DFT results

## CrTaC2 in R-3m
PBEsol+DMFT results
largest lasting moment of a d shell in the paramagnet: 1.134 μB
largest instantaneous moment of a d shell: 2.166 μB